First-principles data

| formula | space group | functional | result |
|---|---|---|---|
| Sr2Cu6Sb5 | I4/mmm | DFT (r2SCAN) | average Bader volume of Sr 19.8 Å3; average Bader volume of Cu 16.1 Å3; average Bader volume of Sb 29.3 Å3 |
| ZrMoN | P4/nmm | DFT (r2SCAN) | average Bader volume of Zr 11.6 Å3; average Bader volume of Mo 17.0 Å3; average Bader volume of N 11.8 Å3 |
| Mg₃PoSe₂ | Cc | r2SCAN+rVV10 | average Bader volume of Mg 7.3 Å3; average Bader volume of Po 59.0 Å3; average Bader volume of Se 46.9 Å3 |
| Ca₂Rh₃Si | R3̄m | DFT (r2SCAN) | average Bader volume of Ca 12.4 Å3; average Bader volume of Rh 20.8 Å3; average Bader volume of Si 15.2 Å3 |
| Zn₂AlTe₄ | P4̄2m | r2SCAN+rVV10 | average Bader volume of Zn 16.8 Å3; average Bader volume of Al 8.4 Å3; average Bader volume of Te 41.4 Å3 |
| WNi₂RhPt₂ | Pmc2₁ | DFT (r2SCAN) | average Bader volume of W 13.0 Å3; average Bader volume of Ni 10.6 Å3; average Bader volume of Rh 14.5 Å3; average Bader volume of Pt 16.3 Å3 |
| Ti₃C₂S | P6₃/mmc | DFT (r2SCAN) | average Bader volume of Ti 8.4 Å3; average Bader volume of C 13.1 Å3; average Bader volume of S 18.7 Å3 |
| Pd₂ZnSi₂ | C2/m | DFT (r2SCAN) | average Bader volume of Pd 18.6 Å3; average Bader volume of Zn 14.1 Å3; average Bader volume of Si 14.4 Å3 |
| Gd2Be2GeO7 | P-421m | DFT (r2SCAN) | average Bader volume of Gd 14.3 Å3; average Bader volume of Be 1.4 Å3; average Bader volume of Ge 7.2 Å3; average Bader volume of O 13.7 Å3 |
| Mg₅NiPd₂In₂ | P4/mbm | DFT (r2SCAN) | average Bader volume of Mg 6.7 Å3; average Bader volume of Ni 33.9 Å3; average Bader volume of Pd 30.5 Å3; average Bader volume of In 29.5 Å3 |
| Y5GaTe5 | C2/m | r2SCAN+rVV10 | average Bader volume of Y 16.8 Å3; average Bader volume of Ga 37.5 Å3; average Bader volume of Te 43.7 Å3 |
| Sr₅SiO₄Br₆ | C2/c | DFT (r2SCAN) | average Bader volume of Sr 18.7 Å3; average Bader volume of Si 2.9 Å3; average Bader volume of O 17.1 Å3; average Bader volume of Br 36.7 Å3 |
| In₆ICl₅ | C2/m | r2SCAN+rVV10 | average Bader volume of In 28.5 Å3; average Bader volume of I 45.0 Å3; average Bader volume of Cl 30.2 Å3 |
| Ni₄Cu₃Si | I4/mmm | DFT (r2SCAN) | average Bader volume of Ni 10.9 Å3; average Bader volume of Cu 10.6 Å3; average Bader volume of Si 10.8 Å3 |
| La6Ge2Sb3Te | C2/m | r2SCAN+rVV10 | average Bader volume of La 24.5 Å3; average Bader volume of Ge 39.0 Å3; average Bader volume of Sb 43.9 Å3; average Bader volume of Te 42.0 Å3 |
| GaSbO₃ | Cc | DFT (r2SCAN) | average Bader volume of Ga 9.1 Å3; average Bader volume of Sb 20.4 Å3; average Bader volume of O 14.9 Å3 |
| half-Heusler HfCoSb | F4̄3m | DFT (r2SCAN) | average Bader volume of Hf 14.5 Å3; average Bader volume of Co 15.6 Å3; average Bader volume of Sb 24.7 Å3 |
| C₁₆H₂₀Cl₂FeMnN₆O₂ | P1̄ | r2SCAN+rVV10 | average Bader volume of Cl 31.0 Å3 |
| Ti2V | Cmmm | DFT (r2SCAN) | average Bader volume of Ti 15.1 Å3; average Bader volume of V 19.6 Å3 |
| SrCO₃ (strontium carbonate) | P2₁/m | DFT (r2SCAN) | average Bader volume of Sr 16.7 Å3; average Bader volume of C 3.4 Å3; average Bader volume of O 15.5 Å3 |
| LaSeF | P63/mmc | r2SCAN+rVV10 | average Bader volume of La 20.7 Å3; average Bader volume of Se 39.5 Å3; average Bader volume of F 15.0 Å3 |
| SrCaInN | Cmcm | DFT (r2SCAN) | average Bader volume of Sr 21.0 Å3; average Bader volume of Ca 14.7 Å3; average Bader volume of In 40.0 Å3; average Bader volume of N 21.9 Å3 |
| Mn3Fe | I4/mmm | DFT (r2SCAN) | average Bader volume of Mn 13.1 Å3; average Bader volume of Fe 14.1 Å3 |
| La3Pd13B2 | P6/mmm | DFT (r2SCAN) | average Bader volume of La 20.9 Å3; average Bader volume of Pd 17.9 Å3; average Bader volume of B 7.2 Å3 |
| NbRuPdPt | Pmmm | DFT (r2SCAN) | average Bader volume of Nb 12.1 Å3; average Bader volume of Ru 15.4 Å3; average Bader volume of Pd 15.0 Å3; average Bader volume of Pt 17.7 Å3 |
| YCrSbO₆ | P3̄1c | r2SCAN+U | average Bader volume of Y 12.8 Å3; average Bader volume of Cr 6.7 Å3; average Bader volume of Sb 8.9 Å3; average Bader volume of O 13.6 Å3 |
| Cs₃Au₂F | Cmcm | DFT (r2SCAN) | average Bader volume of Cs 38.9 Å3; average Bader volume of Au 47.9 Å3; average Bader volume of F 19.8 Å3 |
| Rb₂Ni₃RhF₁₂ | R3̄m | r2SCAN+U | average Bader volume of Rb 29.4 Å3; average Bader volume of Ni 8.3 Å3; average Bader volume of Rh 11.3 Å3; average Bader volume of F 14.2 Å3 |
| CsRb2V3F12 | P-1 | r2SCAN+U | average Bader volume of Cs 31.3 Å3; average Bader volume of Rb 28.7 Å3; average Bader volume of V 7.9 Å3; average Bader volume of F 15.4 Å3 |
| RhPdP | Pnma | DFT (r2SCAN) | average Bader volume of Rh 14.1 Å3; average Bader volume of Pd 14.9 Å3; average Bader volume of P 12.4 Å3 |
| SrPd₃P₂ | C2/m | DFT (r2SCAN) | average Bader volume of Sr 17.5 Å3; average Bader volume of Pd 17.2 Å3; average Bader volume of P 17.7 Å3 |
| MgCo₂Cl₆ | C2/m | r2SCAN+U+rVV10 | average Bader volume of Mg 5.5 Å3; average Bader volume of Co 12.7 Å3; average Bader volume of Cl 29.6 Å3 |